Simulation summary

| crystal | symmetry | functional | result |
|---|---|---|---|
| Cd<sub>2</sub>InPN<sub>4</sub> | No. 31 | r²SCAN+D4 | cell volume V (Z = 2) 212.3 Å³; volume per atom 13.27 Å³ |
| PtNiRu<sub>2</sub> | No. 123 | HSEsol | volume of the unit cell 51.23 Å³; number of atoms in the cell 4; volume per atom 12.81 Å³ |
| Ag<sub>2</sub>TaNbO<sub>6</sub> | No. 38 | LDA | unit-cell volume 322.4 Å³; number of atoms in the cell 20 |
| KCdCl2Br | P4/mmm | GGA-PBEsol | unit cell volume (5 atoms) 145.0 Å³ |
| Mo<sub>2</sub>WAl | No. 225 | PET-OMAD-S (machine-learned potential) | volume of the conventional unit cell (Z = 4) 242.9 Å³; volume per atom 15.18 Å³ |
| B<sub>5</sub>N<sub>2</sub>SbPAs | No. 8 | GFN1-xTB (tight binding) | unit cell volume (20 atoms) 207.7 Å³; volume per atom 10.38 Å³ |
| C<sub>14</sub>H<sub>16</sub>ClNO<sub>2</sub> | No. 4 | r²SCAN+rVV10 | cell volume V (Z = 2) 616.1 Å³ |
| GeO<sub>2</sub> | No. 46 | GGA-PBEsol | volume of the conventional unit cell (Z = 8) 460.7 Å³; volume per atom 19.19 Å³ |
| Ba2P | R-3m | r²SCAN+D3(BJ) | cell volume V (hexagonal axes) 447.6 Å³; number of atoms in the cell 9 |
| Gd2MnFe2 | Immm | GGA-PBEsol | volume of the conventional unit cell (10 atoms) 169.9 Å³ |
| Y2Pt2Ag | Immm | PET-OMat-S (machine-learned potential) | cell volume 216.0 Å³; number of atoms in the cell 10 |
| CrPt<sub>4</sub>PdP | No. 123 | GGA-PBEsol | unit cell volume 102.9 Å³; number of formula units Z 1 |
| Hf<sub>4</sub>MoN<sub>4</sub> | No. 87 | r²SCAN | volume of the unit cell (Z = 2) 221.9 Å³ |
| Fe<sub>11</sub>Co<sub>3</sub>Rh<sub>2</sub> | No. 221 | r²SCAN | unit cell volume (16 atoms) 192.2 Å³ |
| Rb<sub>10</sub>CdBr<sub>12</sub>F<sub>48</sub> | No. 89 | r²SCAN+rVV10 | conventional cell volume (Z = 1) 1304 Å³ |
| B1 ZrC | - | GGA-PBE | volume of the conventional unit cell 104.5 Å³; number of formula units Z 4; volume per atom 13.07 Å³ |
| AcLuO<sub>2</sub>Se | No. 12 | MACE-MPA-0+D3(BJ) (machine-learned potential) | volume of the unit cell (Z = 4) 377.6 Å³ |
| Li<sub>5</sub>Cu<sub>14</sub>Au<sub>4</sub>As<sub>2</sub>Cl<sub>3</sub> | No. 123 | r²SCAN | volume of the conventional unit cell 405.7 Å³; number of atoms in the cell 28; volume per atom 14.49 Å³ |
| Ge<sub>2</sub>BiSbTe<sub>5</sub> | No. 160 | rVV10 | unit cell volume (hexagonal axes, 27 atoms) 887.9 Å³ |
| Bi<sub>2</sub>O<sub>3</sub> | No. 164 | r²SCAN | unit-cell volume 76.80 Å³; number of formula units Z 1 |
| ZnP<sub>2</sub> | No. 33 | GGA-PBEsol | unit-cell volume (12 atoms) 232.2 Å³ |
| Rh<sub>3</sub>Zn<sub>2</sub>Sb | No. 164 | LDA | unit cell volume 84.22 Å³; number of formula units Z 1 |
| pyrochlore In<sub>2</sub>Ge<sub>2</sub>O<sub>7</sub> | - | r²SCAN | volume of the conventional unit cell (Z = 8) 928.2 Å³ |
| La<sub>2</sub>RhGe | No. 38 | GGA-PBEsol | unit cell volume (8 atoms) 194.6 Å³ |